compound	space group	system	theory	remark	result
YScGaN3	#156	under uniaxial strain of +0.5% in the [1-100] direction	PET-OMat-S (machine-learned potential)	-	cell volume per atom 12.0 Å^3/atom
H19Si81 glass (2.291 g/cm3)	-	-	r²SCAN+rVV10	a learned potential made the glass	minimum thermal conductivity κ_min at 300 K from the Cahill model 1.1 W/m·K; Cahill-Pohl lower limit to the thermal conductivity at high T 1.3 W/m·K; longitudinal acoustic (LA) sound velocity v_LA 7.40 km/s; shear-wave velocity V_S 4.13 km/s